With DFT (r2SCAN), we obtain for BaAu2 [P6/mmm] a net magnetic moment of 0.00 μB/atom. Calculations on Li3B5O9 [P2_12_12_1] with DFT (r2SCAN) yield a density of 2.37 g/cm³, an energy above competing phases of 67 meV/atom and a cohesive energy of 6.12 eV/atom.